Computed values

compound & space group & functional & remark & result \\
\hline
Be$_{3}$HgS$_{3}$Se & R3m & PET-OMAD-S (machine-learned potential) & - & unit cell volume (hexagonal axes) 413.6 Å³; number of formula units Z 3 \\
FeRuP$_{2}$ & Pmc2$_{1}$ & DFT (PBEsol) & - & unit cell volume 96.16 Å³; number of formula units Z 2 \\
ZrMgK$_{2}$O$_{4}$ & F$\bar{4}$3m & DFT (PBE) & - & unit cell volume 716.9 Å³; number of atoms in the cell 32; volume per atom 22.40 Å³ \\
Al$_{4}$Au$_{3}$MgBa$_{2}$ & P$\bar{4}$m2 & DFT (r2SCAN) & - & unit cell volume 234.0 Å³; number of atoms in the cell 10; volume per atom 23.40 Å³ \\
YSbTe & Pnma & r2SCAN+rVV10 & - & unit cell volume (Z = 4) 337.3 Å³ \\
YFeO3 & Pm-3m & PBE+U & doubtful & unit cell volume 59.20 Å³; number of formula units Z 1 \\
GaZn$_{2}$Ca$_{3}$ & P$\bar{3}$m1 & DFT (r2SCAN) & - & unit cell volume (12 atoms) 292.6 Å³; volume per atom 24.38 Å³ \\
Al$_{4}$P$_{2}$AsSb & P3m1 & DFT (PBEsol) & - & unit cell volume 184.2 Å³; number of formula units Z 1; volume per atom 23.03 Å³ \\
RbLi2BaH5 & P4/mmm & DFT (PBE) & - & unit cell volume (Z = 1) 136.8 Å³ \\
U3Pt4Ge4 & Immm & DFT (r2SCAN) & - & unit cell volume (22 atoms) 420.4 Å³ \\
Cd2HgO3 & R-3m & BEEF-vdW & - & unit cell volume (hexagonal axes, Z = 3) 292.3 Å³; volume per atom 16.24 Å³ \\
Sc$_{3}$YO & P2$_{1}$/c & DFT (r2SCAN) & - & unit cell volume (Z = 4) 414.0 Å³ \\
ordered Sc$_{0.5}$Al$_{0.5}$N & P3m1 & DFT (r2SCAN) & - & unit cell volume (8 atoms) 98.70 Å³ \\
Cd$_{2}$OSe & I$\bar{4}$2d & DFT (PBEsol) & - & unit cell volume (16 atoms) 341.8 Å³ \\
WGeSi & I4mm & DFT (PBE) & - & unit cell volume 87.34 Å³; number of formula units Z 2 \\
Pd$_{5}$Co$_{2}$Mn & Pm & DFT (PBEsol) & - & unit cell volume 108.3 Å³; number of atoms in the cell 8; volume per atom 13.54 Å³ \\
GaCa$_{2}$Li & Fm$\bar{3}$m & DFT (PBEsol) & - & unit cell volume (Z = 4) 404.6 Å³ \\
ordered GeS$_{0.375}$Se$_{0.625}$ & C2/m & DFT (r2SCAN) & - & unit cell volume 677.2 Å³; number of atoms in the cell 32 \\
Ta$_{4}$Ti$_{2}$SrN$_{10}$ & Cm & DFT (r2SCAN) & - & unit cell volume 424.3 Å³; number of formula units Z 2 \\
YNbO4 & P-4m2 & SevenNet-l3i5 (machine-learned potential) & - & unit cell volume 70.67 Å³; number of formula units Z 1 \\
trigonal YbCd$_2$Sb$_2$ & #164 & MACE-MPA-0 (machine-learned potential) & - & unit cell volume 145.0 Å³; number of atoms in the cell 5 \\
Cd6Cu & R-3 & DFT (r2SCAN) & - & unit cell volume (hexagonal axes) 432.3 Å³; number of atoms in the cell 21 \\
GaTi$_{2}$C MAX phase & - & DFT (r2SCAN) & - & unit cell volume (Z = 2) 109.4 Å³ \\
Ta$_{2}$CaKO$_{6}$ & Fm$\bar{3}$m & MS2 & - & unit cell volume (Z = 4) 509.4 Å³ \\